First-principles data

r²SCAN+D3 gives Ba3N (#193) a ħω_p,max − ħω_p,min of 0.90 eV. r²SCAN+rVV10 predicts that CoNa2Te2F (#164) has a ħω_p,max − ħω_p,min of 1.31 eV.